DFT results

According to r²SCAN, In4Ir4Ba3 [I-43m, cubic] has an energy above hull of 39 meV/atom, a cohesive energy of 4.44 eV/atom, a states at Fermi level of 0.90 per eV per atom, an unenhanced Sommerfeld coefficient of 23.3 mJ/(mol K²), a density of 9.56 g/cm³ and a formation energy with spin-orbit coupling of -0.428 eV/atom.
At the r²SCAN+rVV10 level, NpNiCsSe3 [P2_1/m, monoclinic] shows an energy above hull of 17 meV/atom, a cohesive energy of 4.42 eV/atom, a states at Fermi level of 0.29 per eV per atom, an unenhanced Sommerfeld coefficient of 4.02 mJ/(mol K²), a density of 6.03 g/cm³ and a formation energy with spin-orbit coupling of -1.286 eV/atom.
At the r²SCAN, harmonic, at constant volume level, Ta7Zr2Sc2C9 [R-3m, rhombohedral] shows a harmonic heat capacity at 298 K by r2SCAN of 372 J/(mol K).
At the r²SCAN level, Ti4IrPd [P4/mmm] shows an energy above hull of 6 meV/atom, a cohesive energy of 5.60 eV/atom, a states at Fermi level of 0.53 per eV per atom, an unenhanced Sommerfeld coefficient of 7.44 mJ/(mol K²), a density of 8.70 g/cm³ and a formation energy with spin-orbit coupling of -0.608 eV/atom.
At the PBEsol+DMFT level, CuCo3Mo3 [R3m, rhombohedral] (at 4 GPa) shows an electronic heat capacity coefficient γ of 27.370 mJ/(mol K²).
At the PET-MAD, harmonic, at constant volume, on a structure that the potential relaxed and DFT didn't level, Ga2Te [C2/m] shows a harmonic heat capacity at 298 K by a learned potential of 71.7 J/(mol K).
At the r²SCAN level, Pt3SrGe2 [P6_3/mmc, hexagonal] shows an energy above hull of 50 meV/atom, a cohesive energy of 5.16 eV/atom, a states at Fermi level of 0.37 per eV per atom, an unenhanced Sommerfeld coefficient of 5.22 mJ/(mol K²), a density of 11.71 g/cm³ and a formation energy with spin-orbit coupling of -0.701 eV/atom.
At the r²SCAN level, Ni4CaSrSi2 [P-6m2, hexagonal] shows an energy above hull of 7 meV/atom, a cohesive energy of 4.50 eV/atom, a states at Fermi level of 0.56 per eV per atom, an unenhanced Sommerfeld coefficient of 10.56 mJ/(mol K²) and a density of 4.96 g/cm³.
At the r²SCAN level, bulk PtSn shows a volume change on forming from the elements of -5.33 %, a heat of formation of -129.2 kJ/mol and an energy above competing phases of -24 kJ/mol.
According to PBEsol+DMFT, CoHoC [P4_2/mmc, tetragonal] has an electronic heat capacity coefficient γ of 17.556 mJ/(mol K²).
According to r²SCAN, Be2Ge2AsP3 [C2, monoclinic] has a vibrational entropy (50 K) of 9.6 J/(mol K), a vibrational entropy (100 K) of 40.8 J/(mol K), a vibrational entropy (200 K) of 108.8 J/(mol K), a vibrational entropy (298 K) of 167.2 J/(mol K), a vibrational entropy (600 K) of 290.4 J/(mol K) and a vibrational entropy (1000 K) of 388.8 J/(mol K).
According to r²SCAN, Sr2PdGa2 [C2/m] has an energy above hull of 44 meV/atom, a cohesive energy of 3.27 eV/atom, a states at Fermi level of 0.60 per eV per atom, an unenhanced Sommerfeld coefficient of 7.05 mJ/(mol K²) and a density of 5.33 g/cm³.
At the r²SCAN+rVV10, harmonic level, SnPd2S12 [P1, triclinic] shows a ratio of the lowest phonon gap's upper edge to its lower (1 if there is no gap) by r2SCAN of 1.03, a zero-point energy by r2SCAN of 44.1 meV per atom and a vibrational entropy at 298 K by r2SCAN of 422 J/(mol K).
At the PBEsol+DMFT level, a (101) slab of RuBaP [P4/nmm, tetragonal] (7.4 Å film) shows an electronic heat capacity coefficient γ of 3.006 mJ/(mol K²).
According to PBEsol+DMFT, a (11-20) slab of Mo2CrCN2 [P-6m2, hexagonal] (4.2 Å film) has an electronic heat capacity coefficient γ of 15.594 mJ/(mol K²).
According to r²SCAN+U, IrCu2Cs2O6 [R-3m, rhombohedral] has an energy above hull of 110 meV/atom, a states at Fermi level of 0.34 per eV per atom, an unenhanced Sommerfeld coefficient of 8.9 mJ/(mol K²), a density of 6.23 g/cm³ and a formation energy with spin-orbit coupling of -1.056 eV/atom.
At the r²SCAN level, PrPS [Pnma, orthorhombic] shows a vibrational entropy (50 K) of 7.2 J/(mol K), a vibrational entropy (100 K) of 26.1 J/(mol K), a vibrational entropy (200 K) of 61.8 J/(mol K), a vibrational entropy (298 K) of 87.6 J/(mol K), a vibrational entropy (600 K) of 137.4 J/(mol K) and a vibrational entropy (1000 K) of 174.9 J/(mol K).
According to r²SCAN, ScFe5 [F-43m] has an energy above hull of 42 meV/atom, a cohesive energy of 4.60 eV/atom, a states at Fermi level of 0.55 per eV per atom, an unenhanced Sommerfeld coefficient of 7.80 mJ/(mol K²) and a density of 6.75 g/cm³.
According to a learned potential, harmonic, at constant volume, without any electrons' part, on a structure that the potential relaxed and DFT didn't, WVCsO6 [Cc, monoclinic] has a harmonic heat capacity at 298 K by a learned potential of 167.4 J/(mol K).
According to PBEsol+DMFT, thallium nickelate (TlNiO3) [Pnma, orthorhombic] has an electronic heat capacity coefficient γ of 11.230 mJ/(mol K²).
According to r²SCAN+rVV10, Y6BiAs3P2 [C2/m] has an energy above hull of 41 meV/atom, a cohesive energy of 5.43 eV/atom, a states at Fermi level of 0.10 per eV per atom, an unenhanced Sommerfeld coefficient of 2.9 mJ/(mol K²), a density of 5.71 g/cm³ and a formation energy with spin-orbit coupling of -1.693 eV/atom.
At the PBEsol+DMFT level, PdMn2Hf3 [P4/mmm, tetragonal] shows an electronic heat capacity coefficient γ of 11.574 mJ/(mol K²).
At the PET-OMAD-S (machine-learned potential) level, NbHfC2 [P4/mmm, tetragonal] shows an entropy at 298.15 K of 75.88 J/(mol K).
At the r²SCAN+rVV10 level, As37Te29Se34 glass (remark: a learned potential made the glass) shows a vibrational entropy at 300 K of 5.36 k_B per atom and a zero-point energy of 23.3 meV/atom.
At the r²SCAN level, antiperovskite TlSc3C shows an energy above hull of 0.0 meV/atom, a cohesive energy of 5.12 eV/atom, a states at Fermi level of 0.06 per eV per atom, an unenhanced Sommerfeld coefficient of 0.70 mJ/(mol K²), a density of 6.25 g/cm³ and a formation energy with spin-orbit coupling of -0.783 eV/atom.
According to r²SCAN+rVV10, Mn3Cs2S4 [Ibam, orthorhombic] has a vibrational entropy (50 K) of 47.7 J/(mol K), a vibrational entropy (100 K) of 122.4 J/(mol K), a vibrational entropy (200 K) of 238.5 J/(mol K), a vibrational entropy (298 K) of 319.5 J/(mol K), a vibrational entropy (600 K) of 469.8 J/(mol K) and a vibrational entropy (1000 K) of 583.2 J/(mol K).
At the PBEsol+DMFT level, Ni4TaHfSi4 [Cmmm, orthorhombic] (at 5 GPa) shows an electronic heat capacity coefficient γ of 10.81 mJ/(mol K²).
According to r²SCAN, ScPdSrSe3 [Cmcm, orthorhombic] has an energy above hull of 114 meV/atom, a cohesive energy of 4.50 eV/atom, a states at Fermi level of 0.53 per eV per atom, an unenhanced Sommerfeld coefficient of 7.56 mJ/(mol K²) and a density of 5.70 g/cm³.
According to r²SCAN, Mg3Pd2Zn2Ga4 [P-3m1] has an energy above hull of 75 meV/atom, a cohesive energy of 2.83 eV/atom, a states at Fermi level of 0.30 per eV per atom, an unenhanced Sommerfeld coefficient of 7.7 mJ/(mol K²) and a density of 6.05 g/cm³.
At the r²SCAN level, MnCu3LiTe4 [P-43m, cubic] shows an energy above hull of 58 meV/atom, a cohesive energy of 3.17 eV/atom, a states at Fermi level of 0.48 per eV per atom, an unenhanced Sommerfeld coefficient of 10.17 mJ/(mol K²), a density of 5.68 g/cm³ and a formation energy with spin-orbit coupling of -0.327 eV/atom.
At the r²SCAN level, AuSn [Pnma] shows a vibrational entropy (50 K) of 23.6 J/(mol K), a vibrational entropy (100 K) of 50.6 J/(mol K), a vibrational entropy (200 K) of 82.8 J/(mol K), a vibrational entropy (298 K) of 102.4 J/(mol K), a vibrational entropy (600 K) of 137.0 J/(mol K) and a vibrational entropy (1000 K) of 162.4 J/(mol K). Measurements on AuSn (P63/mmc) find a standard entropy of 23.22 cal/(mol K) (298.15 K).
At the r²SCAN level, delafossite AgLuO2 shows an isochoric heat capacity (50 K) of 27.2 J/(mol K), an isochoric heat capacity (100 K) of 45.6 J/(mol K), an isochoric heat capacity (200 K) of 70.4 J/(mol K), an isochoric heat capacity (298 K) of 83.2 J/(mol K), an isochoric heat capacity (600 K) of 94.8 J/(mol K) and an isochoric heat capacity (1000 K) of 98.0 J/(mol K).